## Cu2Pd6Si (#136)
DFT (r2SCAN) results
EFG Vzz (Cu): 1.34 ×10²¹ V/m²
EFG asymmetry parameter η at the Cu site: 0.70
magnitude of the Cu quadrupole coupling constant: 7.10 MHz
highest NQR transition frequency for Cu: 3.83 MHz
EFG Vzz (Si): 0.95 ×10²¹ V/m²
EFG asymmetry parameter η at the Si site: 0.74

## Sr3AsP2 (#189)
r2SCAN+rVV10 results
EFG Vzz (As): 29.3 ×10²¹ V/m²
EFG asymmetry parameter η at the As site: 0.00
magnitude of the As quadrupole coupling constant: 221 MHz
highest NQR transition frequency for As: 110 MHz
EFG Vzz (P): 12.6 ×10²¹ V/m²
EFG asymmetry parameter η at the P site: 0.00

## Y4GeBi2 (#122)
r2SCAN+rVV10 results
EFG Vzz (Bi): -18.2 ×10²¹ V/m²
EFG asymmetry parameter η at the Bi site: 0.92
magnitude of the Bi quadrupole coupling constant: 186 MHz
highest NQR transition frequency for Bi: 28.7 MHz

## Zn3MgFr2F12 (#166)
DFT (r2SCAN) results
EFG Vzz (Zn): -0.69 ×10²¹ V/m²
EFG asymmetry parameter η at the Zn site: 0.56
magnitude of the Zn quadrupole coupling constant: 2.03 MHz
highest NQR transition frequency for Zn: 0.577 MHz

## Ag2KRb3H6 (#164)
DFT (r2SCAN) results
EFG Vzz (H): 0.66 ×10²¹ V/m²
EFG asymmetry parameter η at the H site: 0.19
magnitude of the H quadrupole coupling constant: 0.046 MHz
highest NQR transition frequency for H: 0.036 MHz

## Pd4CaSr2As3 (#115)
DFT (r2SCAN) results
EFG Vzz (Sr): 2.57 ×10²¹ V/m²
EFG asymmetry parameter η at the Sr site: 0.22
magnitude of the Sr quadrupole coupling constant: 18.9 MHz
highest NQR transition frequency for Sr: 3.14 MHz
EFG Vzz (Ca): 3.52 ×10²¹ V/m²
EFG asymmetry parameter η at the Ca site: 0.00

## antimony monohydride (#12)
r2SCAN+rVV10 results
EFG Vzz (Sb): -13.7 ×10²¹ V/m²
EFG asymmetry parameter η at the Sb site: 0.02
magnitude of the Sb quadrupole coupling constant: 180 MHz
highest NQR transition frequency for Sb: 53.9 MHz
EFG Vzz (H): 3.22 ×10²¹ V/m²
EFG asymmetry parameter η at the H site: 0.00

## Sc3Pd2Zn4 (C2/m)
DFT (r2SCAN) results
EFG Vzz (Pd): 4.84 ×10²¹ V/m²
EFG asymmetry parameter η at the Pd site: 0.30
magnitude of the Pd quadrupole coupling constant: 77.3 MHz
highest NQR transition frequency for Pd: 22.8 MHz

## Zr3HfSc2N6 (#12)
DFT (r2SCAN) results
EFG Vzz (Sc): 0.25 ×10²¹ V/m²
EFG asymmetry parameter η at the Sc site: 0.65
magnitude of the Sc quadrupole coupling constant: 1.31 MHz
highest NQR transition frequency for Sc: 0.269 MHz
EFG Vzz (Hf): 1.86 ×10²¹ V/m²
EFG asymmetry parameter η at the Hf site: 0.63

## C7H7BrN2O (#4)
r2SCAN+rVV10 results
EFG Vzz (O): -12.3 ×10²¹ V/m²
EFG asymmetry parameter η at the O site: 0.96
magnitude of the O quadrupole coupling constant: 7.64 MHz
highest NQR transition frequency for O: 2.03 MHz
EFG Vzz (Br): 73.0 ×10²¹ V/m²
EFG asymmetry parameter η at the Br site: 0.05

## Zr4Sr3BaSe12 (#6)
r2SCAN+rVV10 results
EFG Vzz (Ba): 6.43 ×10²¹ V/m²
EFG asymmetry parameter η at the Ba site: 0.18
magnitude of the Ba quadrupole coupling constant: 36.7 MHz
highest NQR transition frequency for Ba: 18.5 MHz

## Y2PdAu3 (Pmm2)
DFT (r2SCAN) results
EFG Vzz (Pd): -13.0 ×10²¹ V/m²
EFG asymmetry parameter η at the Pd site: 0.55
magnitude of the Pd quadrupole coupling constant: 208 MHz
highest NQR transition frequency for Pd: 59.2 MHz